Calculated properties

Calculations on hexagonal Nb<sub>3</sub>CaS<sub>6</sub> (space group No. 182) with DFT-r2SCAN yield a volume of the conventional unit cell of 420.2 Å³ and a number of formula units Z of 2. With TM, we obtain for ZrIrAuIn (space group F-43m) a volume of the unit cell of 289.0 Å³ and a number of atoms in the cell of 16. Calculations on PdZn2 (space group P-3m1) with DFT-r2SCAN yield a volume of the conventional unit cell of 43.35 Å³ and a number of atoms in the cell of 3. With r2SCAN+U+rVV10, we obtain for NaMnGeO4 (space group Pnma) a unit cell volume of 313.0 Å³ and a number of formula units Z of 4. With PET-OMAD-S (machine-learned potential), we obtain for tetragonal Zn<sub>8</sub>SeS<sub>3</sub>Te<sub>4</sub> (space group No. 119) a unit cell volume of 761.8 Å³ and a number of formula units Z of 2. Calculations on hexagonal Ir<sub>2</sub>B (space group No. 194) with r2SCAN+SOC yield a cell volume (Z = 2) of 71.01 Å³. With DFT-HSE06, we obtain for tetragonal WHf<sub>2</sub> (space group No. 139) a conventional cell volume of 122.2 Å³ and a number of atoms in the cell of 6. With DFT-r2SCAN, we obtain for L10 AuPd a volume of the conventional unit cell (Z = 1) of 32.41 Å³. With DFT-r2SCAN, we obtain for Hf2Pt12AlGa (space group I4/mmm) a cell volume V of 494.9 Å³, a number of formula units Z of 2 and a volume per atom of 15.47 Å³. With r2SCAN+rVV10, we obtain for rhombohedral AuRbBr<sub>2</sub> (space group No. 166) a unit cell volume (hexagonal axes, 12 atoms) of 384.4 Å³. Calculations on RbSrLuTeO6 (space group F-43m) with DFT-r2SCAN yield a cell volume (40 atoms) of 556.4 Å³. Calculations on orthorhombic MnCa<sub>2</sub>Ge<sub>2</sub> (space group No. 63) with DFT-r2SCAN yield a unit cell volume of 453.6 Å³, a number of atoms in the cell of 20 and a volume per atom of 22.68 Å³.